Q: What does r2SCAN+rVV10 give for an YCo5(0001) [P6/mmm]/SiO2(101) [P41212] stack?
A: The shortest interfacial contact distance is 2.01 Å and the interface dipole Δ is -1.97 eV.

Q: What does r2SCAN+rVV10 with HSE06 band edges give for a vacancy on the H sublattice in CsRbPtH2 in R3m, no. 160 (site 3a at 0 0 0.83)?
A: The no. of unpaired e⁻ (charge +1) is 0.00, the no. of unpaired e⁻ (charge 0) is 1 and the no. of unpaired e⁻ (charge -1) is 0.00.

Q: What does r2SCAN with HSE06 band edges give for interstitial Al in defect chalcopyrite HgAl2Se4 in I-4 (in the growth that favours it most) (remark: further charges may be stable)?
A: The E_form at the VBM (q = +3) is -2.92 eV and the E_form at the VBM (q = +1) is 1.31 eV.

Q: What does vdW-DF-cx give for Fe substituting for Co in B2 CoGa in Pm-3m (1 in 16)?
A: The density of states within about 0.4 eV of the Fermi energy is 0.568 states/eV per atom.

Task: estimate the r2SCAN with HSE06 band edges result for N-site B in beta-silicon nitride (site 2c at 1/3 2/3 0.25).
Answer: photoluminescence linewidth at 300 K for recombination of a valence-band hole with the defect in charge state -1 0.67 eV

Q: What does HSE06 give for an arsenic–boron divacancy (V_As–V_B) in zincblende boron arsenide (remark: v_As–v_B can rearrange into a lower defect)?
A: The total magnetic moment in charge state +1 is 3 Bohr magnetons, the total magnetic moment in charge state 0 is 2 Bohr magnetons and the total magnetic moment in charge state -3 is 1 Bohr magnetons.

Q: What does HSE06+D3(BJ) give for C18H12N4 in P-1, no. 2?
A: The calculated band gap is 2.2 eV.

Q: What does Boltzmann equation in the hybrid HSE06 give for MnGe3O8 in Cmmm, no. 65 (temperature: 300)?
A: The phonon ⟨Γ/ω⟩ at 300 K (HSE06, BTE) is 0.83 % and the ratio of coherences' conductivity κC to total lattice thermal conductivity at 300 K (Boltzmann equation, HSE06) is 1.29 %.

Q: What does r2SCAN + spin-orbit coupling give for CB electrons in Ca2ZrTiSi2O10 in P-1, no. 2 (remark: The electrons are so heavy that they may hop rather than move in bands, which the calculation assumes)?
A: The Seebeck coefficient S at T = 600 K and doping concentration 1e+18 cm⁻³ is -778 uV/K, the Seebeck coefficient S at T = 600 K and doping concentration 1e+19 cm⁻³ is -579 uV/K, the Seebeck coefficient S at T = 600 K and doping concentration 1e+20 cm⁻³ is -380 uV/K and the Seebeck coefficient S at T = 600 K and doping concentration 1e+21 cm⁻³ is -174 uV/K.

Q: What does PBEsol give for ScAlN2 in R3m, no. 160?
A: The V/N is 12 A^3/atom.

Q: What does r2SCAN+rVV10 give for BiF5 in C2/c?
A: The B0 is 23 GPa.

Task: estimate the MS-PBEl result for B2 PdAl.
Answer: density of states within about 0.4 eV of the Fermi energy 0.308 states/eV per atom

Task: estimate the r2SCAN+U+rVV10 result for C5H6N2NiO6 in P-1, no. 2.
Answer: stiffness coefficient c11 64.1 GPa, stiffness coefficient c12 25.8 GPa, stiffness coefficient c13 35.0 GPa, stiffness coefficient c22 36.8 GPa, stiffness coefficient c23 40.2 GPa and stiffness coefficient c33 180 GPa

Q: What does r²SCAN give for NdHO in P4/nmm (at 600 K)?
A: The third- to second-order force ratio F3/F2 in percent at classical thermal displacements is 25, the Γ_4ph as a percentage of Γ_total for heat-carrying phonons is 7 and the off-diagonal contribution to lattice thermal conductivity in percent is 10.

Q: What does phonons alone in r2SCAN, at 300 K give for Zr3Tc2Pd in P4/mmm, no. 123?
A: The electronic mean free path ℓ at T = 300 K from r²SCAN, with any spin–orbit coupling correction included is 18.0 nm and the phonon-limited electrical resistivity at 300 K is 10.27 micro-ohm cm.

Task: estimate the TM result for Hf2TiSnTe6S2 in P2/m, no. 10 (remark: doubtful: it includes the strain energy of another functional's geometry).
Answer: ΔHf -0.8 eV per atom